r²SCAN run on Sc2Zn3Al3 in Pmmm finished: principal EFG component Vzz at the Sc site = 0.01 ×10²¹ V/m²
r2SCAN+rVV10 run on PdSb2S4 in P21/c finished: principal EFG component Vzz at the Sb site = -22.6 ×10²¹ V/m², η of the EFG at Sb = 0.44, Sb quadrupolar coupling constant CQ (absolute value) = 296 MHz, highest Sb NQR frequency = 85.8 MHz
r²SCAN run on BaMg11Zn in C2/m finished: principal EFG component Vzz at the Ba site = 3.12 ×10²¹ V/m², η of the EFG at Ba = 0.46, Ba quadrupolar coupling constant CQ (absolute value) = 17.8 MHz, highest Ba NQR frequency = 9.20 MHz, principal EFG component Vzz at the Zn site = 0.87 ×10²¹ V/m², η of the EFG at Zn = 0.91
r²SCAN run on TaNi4Pd in F-43m finished: principal EFG component Vzz at the Ta site = 0.00 ×10²¹ V/m², principal EFG component Vzz at the Ni site = -0.91 ×10²¹ V/m², η of the EFG at Ni = 0.00, Ni quadrupolar coupling constant CQ (absolute value) = 3.58 MHz, highest Ni NQR frequency = 1.79 MHz, principal EFG component Vzz at the Pd site = 0.00 ×10²¹ V/m²
r²SCAN run on PdAu6 in P4/mmm finished: principal EFG component Vzz at the Pd site = 0.72 ×10²¹ V/m², η of the EFG at Pd = 0.00, Pd quadrupolar coupling constant CQ (absolute value) = 11.4 MHz, highest Pd NQR frequency = 3.43 MHz
r²SCAN run on SrCaGa2Si2 in P6_3/mmc finished: principal EFG component Vzz at the Sr site = 1.09 ×10²¹ V/m², η of the EFG at Sr = 0.00, Sr quadrupolar coupling constant CQ (absolute value) = 8.04 MHz, highest Sr NQR frequency = 1.34 MHz, principal EFG component Vzz at the Ca site = 1.24 ×10²¹ V/m², η of the EFG at Ca = 0.00
r²SCAN run on ZrFeC in P-62m finished: principal EFG component Vzz at the Zr site = -1.09 ×10²¹ V/m², η of the EFG at Zr = 0.77, Zr quadrupolar coupling constant CQ (absolute value) = 4.64 MHz, highest Zr NQR frequency = 1.28 MHz, principal EFG component Vzz at the Fe site = -2.76 ×10²¹ V/m², η of the EFG at Fe = 0.06
r²SCAN run on SrCu5Zn7 in Imm2 finished: principal EFG component Vzz at the Sr site = 4.59 ×10²¹ V/m², η of the EFG at Sr = 0.02, Sr quadrupolar coupling constant CQ (absolute value) = 33.9 MHz, highest Sr NQR frequency = 5.64 MHz